Formula & Symmetry & Functional & Optical absorption per unit volume of a small spherical particle in water between 400 and 700 nm [μm²/μm³] & Optical absorption per unit volume of a small spherical particle in water between 700 and 1350 nm [μm²/μm³] \\
\hline
La$_{2}$IrSi$_{3}$ & Fmmm, No. 69 & DFT-r2SCAN & 12 & 5.9 \\
Ti2GaSi3 & Amm2 & DFT-r2SCAN & 9.5 & 4.6 \\